formula	space group	system	theory	remark	result
Al3SbAs2	Imm2	-	AFQMC on cohesion (against r2SCAN+rVV10)	-	cohesive energy correction ΔE$_{coh}$ from AFQMC -0.07 eV per atom
Cr$_5$B$_6$(131) slab	Cmmm	-	PET-MAD, on structures that it relaxed and DFT didn't	on (131), O next to Cr, H to B and Cr	dissociative adsorption barrier of gas-phase H$_2$O (MLIP, on MLIP-relaxed structures) 0.40 eV; MLIP activation barrier E$_a$ for dissociation of adsorbed H$_2$O at MLIP-optimized geometries 1.18 eV; H$_2$O dissociation TS energy from a machine-learning potential on structures it optimized 0.40 eV
Y$_2$PdGa(110) slab	Fm$\bar{3}$m	t$_{film}$ = 9.9 Å	HSE06	-	density of states within about 0.2 eV of the Fermi energy 0.329 states/eV per atom
CdAu$_2$SnS$_4$	Pmma	temperature: 300	HSE06	-	lattice part of the thermal conductivity parallel to c at 300 K (Boltzmann transport theory, HSE06 hybrid DFT) 2.30 W/(m K)
BeB$_4$S$_7$	C2	-	r2SCAN	-	magnetic moment per atom 0.00 Bohr magnetons per atom
WRuCu$_2$	I$\bar{4}$m2	-	HSE06	-	softest optical mode frequency at q = 0 (negative if unstable) 141.3 cm-1
K$_4$Ge$_9$O$_{20}$	I4$_1$/a	-	r2SCAN	-	volume per atom 14.2 A^3/atom
RhCuAl$_2$	P4/mmm	-	r2SCAN	-	intensity reflection coefficient at 450 nm 35 %; intensity reflection coefficient at 550 nm 36 %; intensity reflection coefficient at 633 nm 68 %; intensity reflection coefficient at 650 nm 71 %